Computed values

DFT (r2SCAN) predicts that Mn2FeAl3 in P4/mmm, tetragonal has a mass density of 5.15 g/cc, an energy above the lowest-energy combination of other phases of 17 meV atom⁻¹, a crystal binding energy relative to isolated atoms of 3.93 eV per atom and a N(EF) of 0.48 per eV per atom.

r2SCAN+rVV10 gives V2W3O14 in R-3m a mass density of 5.63 g/cc, an energy above the lowest-energy combination of other phases of 110 meV atom⁻¹ and a crystal binding energy relative to isolated atoms of 6.23 eV per atom.